DFT results

Calculations on LiAgSnBr4 (space group Imma) with r2SCAN+rVV10 yield a unit cell volume (Z = 4) of 802.5 Å³.